With r2SCAN with HSE06 band edges, we obtain for Zn on Ag's site in AgZnVO4 (I-4) (in equilibrium with the phases into which the crystal would decompose) (remark: further charges may be stable) a defect formation energy ΔHD,q (q = +1, EF = EV) of -0.93 eV and a defect formation energy ΔHD,q (q = 0, EF = EV) of 1.90 eV.
Calculations on the copper interstitial in cubic Na2S (growth conditions giving the lowest defect formation energy) with r2SCAN with HSE06 band edges yield a formation energy (EF = Eg/2) of 1.53 eV.
With r²SCAN, we obtain for ZnPt3Y4 (Imm2) a Vzz(Zn) of 3.07 ×10²¹ V/m², a Zn quadrupolar asymmetry parameter ηQ of 0.94, a Zn quadrupolar coupling magnitude of 9.04 MHz and a highest NQR transition frequency for Zn of 2.42 MHz.
With r²SCAN, we obtain for AlBaGe3 (Fmm2) a mean imaginary part of the interband dielectric function from 800 to 2500 nm of 22.
Calculations on an iodine dopant on a tellurium site (site 3 of 4) in Mo3TaS4Te4 (Pm) (1 out of 8) with PET-OMAD-S (machine-learned potential) (remark: doubtful: it includes the strain energy of another functional's geometry) yield a substitution energy of -0.12 eV.
Calculations on Ga2RhY8 (C2/m) with r²SCAN yield a L* of 77, an a* coordinate in CIELAB color space of 0.00, a CIE 1976 b* coordinate of 6 and a C* of 6.
Calculations on layered CoLiO2 (R-3m) (at the r2SCAN+U geometry) with r2SCAN+DMFT at 600 K, paramagnetic yield a calculated band gap of 3.20 eV.
Calculations on C10H18N2O2 (P-1) with r2SCAN+rVV10 yield an E_above_hull of 214 meV per atom, a cohesive energy Ec of 4.36 eV atom⁻¹ and a mass per unit volume of 1.21 g/cc.
With r²SCAN, we obtain for Al3VSc2 (R-3m) a Sc 3d PDOS at EF (states/eV/Sc atom) of 0.79, a V 3d PDOS at EF (states/eV/V atom) of 0.67 and an Al 3p PDOS at EF (states/eV/Al atom) of 0.19.
Calculations on Np3Tl2TeO12 (P-1) with r2SCAN+U yield an enthalpy of formation of -2.31 eV atom⁻¹.
Calculations on GaNd3O6 (Cmc21) with r²SCAN yield an n-type DOS effective mass of 0.49 mₑ, a 300 K effective density of conduction-band states NC of 8.7e+18 cm⁻³, a CB1–CB2 separation of 0.74 eV, an effective mass of holes of 2.4 mₑ, a hole density-of-states effective mass of 3.7 mₑ and a 300 K effective density of valence-band states NV of 1.8e+20 cm⁻³.
Calculations on ordered In1.5Ga0.5F3 (Fmmm) with r²SCAN yield a dNN(Ga–F) of 1.89 Å and a dNN(In–F) of 2.59 Å.
Calculations on CoTe2 (0001) (P-3m1) (non-spin-polarized) with r²SCAN yield an E_surf of 0.17 J/m^2.
With r²SCAN, we obtain for ZrTaN3 (Pnma) an E_above_hull of 54 meV per atom, a cohesive energy Ec of 7.07 eV atom⁻¹, a mass per unit volume of 9.72 g/cc and an E_form (SOC) of -1.465 eV atom⁻¹.
With r2SCAN+rVV10, we obtain for HfCs2At6 (Fm-3m) an energy offset between the first and second valence bands of 0.00 eV.
Calculations on Te substituting for Se in TaMoS3Se (R3m) (1 in 4) with r2SCAN+SOC yield a N(E) within ~0.4 eV of EF of 0.357 states/eV per atom.
Calculations on Zn5Pd3Sr2 (Ibam) with r²SCAN yield an ε2^inter(0.5 eV) of 70, an ε2^inter(0.75 eV) of 47, an ε2^inter(1 eV) of 36, an ε2^inter(1.25 eV) of 30, an ε2^inter(1.5 eV) of 24 and an ε2^inter(2 eV) of 12.
With r²SCAN, we obtain for Bi2SnIn2Au7 (C2/m) a Sn 5s PDOS per atom integrated over occupied states of 1.7, a mean energy of the filled tin 5s states measured from the Fermi level of -7.15 eV, a Sn 5p PDOS per atom integrated over occupied states of 2.8, a mean energy of the filled tin 5p states measured from the Fermi level of -4.06 eV, a Bi 6s PDOS per atom integrated over occupied states of 1.9 and a mean energy of the filled bismuth 6s states measured from the Fermi level of -10.94 eV.
Calculations on GaAlHgSe2Te2 (C2) with r²SCAN yield a mh* (harmonic average over directions) of 0.307 mₑ.
With r2SCAN with HSE06 band edges, we obtain for a tin dopant on a bismuth site in ScBiO3 (R3c) an E_ZPL (electron capture, initial charge 0) of 2.25 eV, a reorganisation energy λ for electron capture by a centre of charge 0 of 1.18 eV, a ⟨ħω⟩ (e⁻ capture, initial q = 0) of 48 meV, a lower limit on the Huang–Rhys factor for electron capture by a center of charge 0 of 24.8 and a PL peak position for radiative electron capture by the 0 charge state of 1.07 eV.
Calculations on Y8BTe3Se3 (R-3m) with r2SCAN+rVV10 yield an Y 4d PDOS at EF (states/eV/Y atom) of 0.84, a B 2p PDOS at EF (states/eV/B atom) of 0.067, a Te 5s PDOS at EF (states/eV/Te atom) of 0.005, a Te 5p PDOS at EF (states/eV/Te atom) of 0.071 and a Se 4p PDOS at EF (states/eV/Se atom) of 0.049.
Calculations on C16H15BrCl3NO2 (P-1) with r2SCAN+rVV10 yield a C 2p PDOS per atom integrated over occupied states of 2.7, an occupied C 2p band center relative to the valence band maximum of -5.32 eV, a H 1s PDOS per atom integrated over occupied states of 0.6, an occupied H 1s band center relative to the valence band maximum of -6.10 eV, an O 2p PDOS per atom integrated over occupied states of 4.7 and an occupied O 2p band center relative to the valence band maximum of -4.19 eV.
With r2SCAN+rVV10 with HSE06 band edges, we obtain for a V3Sn(100)/Ca4Bi2O(001) Schottky contact (remark: this method failed a lab check: a barrier's change between two metals on one substrate) an n-type barrier height of 1.43 eV and a p-type barrier height of -0.51 eV.
Calculations on Zn2AuPt3 (P4/mmm) with r²SCAN yield a plasma energy of 7.28 eV, a root mean square (RMS) electron velocity on the Fermi surface of 9.99 ×10⁵ m/s, a figure of merit ρ0λ of 9.62 ×10⁻¹⁶ Ω m², a smallest intraband plasma frequency of 7.19 eV, a ħω_p (max) of 7.45 eV and a ρ0λ along the best axis of 9.34 ×10⁻¹⁶ Ω m².
Calculations on ordered LiSn0.5Ge0.5Te2 (Fmm2) with r²SCAN yield an enthalpy of formation of -0.50 eV atom⁻¹.
Calculations on OsSrO3 (Pnma) with r²SCAN yield a magnetic moment on the osmium atom of 0.99 μ_B.
Calculations on Li2CaUSe4 (P2/m) with r2SCAN shifted to the HSE06 gap yield a calculated absorption edge offset above Eg of 0.43 eV, an energy at which direct absorption first reaches 10 per micrometre of 3.25 eV, an absorption coefficient at 589 nm from direct transitions of 0.00 per μm and a η_max of an ideal 0.5 μm thick solar cell (direct transitions only) of 7.5 %.
Calculations on PtMoTiTa (I4/mmm) with r²SCAN yield a N(E) within ~0.4 eV of EF of 0.666 states/eV per atom and an enthalpy of mixing ΔH_mix from the P4/mmm end members Ti2MoPt and Ta2MoPt of -23.64 meV per atom.
With r²SCAN, we obtain for KGeVS3 (P21/m) an E_above_hull of 53 meV per atom, a cohesive energy Ec of 4.07 eV atom⁻¹ and a mass per unit volume of 3.14 g/cc.
With r²SCAN, we obtain for Mn2MgCaO4 (Pmn21) a largest atomic magnetic moment of 3.89 μ_B, a μ_0M_s of 0.00 T and an energetic preference for ferromagnetism over the lowest-lying alternative ordering of -117 meV per magnetic atom.
Calculations on CuAl2-type FeGe2 (110) (Ge termination above 2 Fe) with r²SCAN yield an electron work function of 4.66 eV.
With HSEsol, we obtain for Ga2Ni3Mn (P-3m1) (under biaxial strain of +0.75% in the (0001) plane) a calculated band gap of 0.00 eV.